First-principles data

At the a model fitted to full electron-phonon transport (PBEsol, on bands fitted to HSE06's, with spin-orbit coupling) level, beta-Ga<sub>2</sub>Se<sub>3</sub> in Cc shows a best power factor with holes, as a mean over directions, by a model fitted to full matrix elements of 5.4 μW/(cm K²) and a best power factor with electrons, as a mean over directions, by a model fitted to full matrix elements of 5.9 μW/(cm K²).
At the a model fitted to full electron-phonon transport (PBEsol, on bands fitted to HSE06's) level, pyrite-type CdS<sub>2</sub> in Pa-3 shows a best power factor with holes, as a mean over directions, by a model fitted to full matrix elements of 11 μW/(cm K²).